Computed values

NiTi<sub>3</sub>Sn<sub>2</sub>(PO<sub>4</sub>)<sub>6</sub> [R3] by r²SCAN+U => electron density-of-states effective mass 27 m0, N<sub>C</sub> (300 K) 3.6e+21 per cm³, energy separation to the next conduction band of the same spin 0.00 eV, spin splitting between the conduction band edges 0.00 eV, hole effective mass 20 m0, m<sub>h</sub>* (DOS) 15 m0